CsLuO$_{2}$ (cesium lutetium oxide) (P3$_{1}$21) was studied in r2SCAN, where its total magnetic moment per formula unit equals 0.00 μ_B.
Within LDA (VWN), WCrSiN (Pmm2) is found to have a total magnetic moment per formula unit of 0.00 μ_B.
Within r2SCAN, Zr$_{3}$V$_{3}$C (zirconium vanadium carbide) (Fd-3m) is found to have a total magnetic moment per formula unit of 0.00 μ_B.
Within r2SCAN, Sc$_{6}$Zr$_{2}$O (scandium zirconium oxide) (C2/m) is found to have a total magnetic moment per formula unit of 0.00 μ_B.
Within r2SCAN+U, CaVF$_{6}$ (calcium vanadium fluoride) (P-1) is found to have a total magnetic moment per formula unit of 1.00 μ_B.
Within r2SCAN, MnTi2S6 (P-31m) is found to have a total magnetic moment per formula unit of 0.00 μ_B.
SrFe$_{2}$P$_{2}$O$_{8}$ (R-3) was studied in r2SCAN (remark: another spin order may be lower), where its total magnetic moment per formula unit equals 8.00 μ_B.
HfCrSi$_{2}$C$_{4}$ (P3m1) was studied in HSE06 (remark: another spin order may be lower), where its total magnetic moment per formula unit equals 2.0 μ_B.
Na5As2H (R3m) was studied in r2SCAN, where its total magnetic moment per formula unit equals 0.00 μ_B.
K$_{3}$Ga$_{2}$N$_{3}$ (potassium gallium nitride) (Cmcm) was studied in r2SCAN, where its total magnetic moment per formula unit equals 0.00 μ_B.
Sc8WIn23 (P4/mmm) was studied in r2SCAN, where its total magnetic moment per formula unit equals 0.00 μ_B.
MoMn$_{2}$O$_{6}$ (molybdenum manganese oxide) (P-31m) was studied in r2SCAN (remark: other calculations of this phase find no net moment), where its total magnetic moment per formula unit equals 7.98 μ_B.
Ba$_{2}$AlTaO$_{6}$ (barium aluminum tantalate) (P6$_{3}$mc) was studied in HSE06, where its total magnetic moment per formula unit equals 0.00 μ_B.
Within r2SCAN, NaCaHF$_{2}$ (R-3m) is found to have a total magnetic moment per formula unit of 0.00 μ_B.
the Co-Pt-Cu compound Co$_{4}$PtCu (P-6) was studied in vdW-DF2 (remark: another spin order may be lower), where its total magnetic moment per formula unit equals 6.86 μ_B.
LiFe$_{4}$HfN$_{5}$ (lithium iron hafnium nitride) (Cm) was studied in r2SCAN, where its total magnetic moment per formula unit equals 0.00 μ_B.
Rb$_{2}$Ba$_{2}$IrO$_{6}$ (rubidium barium iridium oxide) (C2/m) was studied in r2SCAN, where its total magnetic moment per formula unit equals 0.00 μ_B.
HfTiRh2 (P4/mmm) was studied in r2SCAN, where its total magnetic moment per formula unit equals 0.00 μ_B.
Cs$_{2}$Mg$_{4}$GeSb$_{2}$ (I4/mmm) was studied in r2SCAN, where its total magnetic moment per formula unit equals 0.00 μ_B.
Within LDA, the Pd-Fe compound PdFe (Pm-3m) (remark: not the ground state) is found to have a total magnetic moment per formula unit of 3.31 μ_B.
Within r2SCAN, CoTi$_{2}$S$_{4}$ (cobalt titanium sulfide) (C2/m) is found to have a total magnetic moment per formula unit of 0.00 μ_B.
CuRe$_{2}$O$_{8}$ (copper(II) perrhenate) (C2/m) was studied in r2SCAN, where its total magnetic moment per formula unit equals 1.00 μ_B.
Li2CuP (F-43m) was studied in r2SCAN+rVV10, where its total magnetic moment per formula unit equals 0.00 μ_B.
Mg$_{3}$V$_{2}$O$_{5}$ (magnesium vanadium oxide) (P2) was studied in r2SCAN+U, where its total magnetic moment per formula unit equals 0.00 μ_B.